According to r²SCAN, La3Pd4Zn4 (space group C2/m) has an energy above hull of 39 meV/atom, a cohesive energy of 3.78 eV/atom, a states at Fermi level of 0.60 per eV per atom, an unenhanced Sommerfeld coefficient of 15.6 mJ/(mol K²) and a density of 7.84 g/cm³. According to r²SCAN, CuCdGaS3 (space group Cm) has an isochoric heat capacity (50 K) of 43.2 J/(mol K), an isochoric heat capacity (100 K) of 82.2 J/(mol K), an isochoric heat capacity (200 K) of 123.0 J/(mol K), an isochoric heat capacity (298 K) of 136.2 J/(mol K), an isochoric heat capacity (600 K) of 145.8 J/(mol K) and an isochoric heat capacity (1000 K) of 148.2 J/(mol K).